Calculated properties

orthorhombic LuZrSi2 (space group Amm2)
functional: DFT-HSE06
remark: doubtful: differences from other cells or methods may come from unequal k-meshes, smearings or other settings
electronic density of states near the Fermi level (within about 0.2 eV): 0.328 states/eV per atom

rhombohedral ordered In2S0.5Se1.5Te (space group R3m)
functional: PBEsol+D3(BJ)
electronic density of states near the Fermi level (within about 0.2 eV): 0.229 states/eV per atom

orthorhombic Mg4NiRh (space group Cmmm), -3% biaxial strain in the (010) plane
functional: r2SCAN-L
electronic density of states near the Fermi level (within about 0.2 eV): 0.396 states/eV per atom
E(ε) − E(0): 14.26 meV/atom
direction-averaged in-plane stress σip (positive for tension): -4.551 GPa

SrSiAs2O8, (100)-cut slab, about 12 Å thick (on the ordered crystal's own axes), with S for the outermost O
functional: DFT-r2SCAN
electronic density of states near the Fermi level (within about 0.2 eV): 0.351 states/eV per atom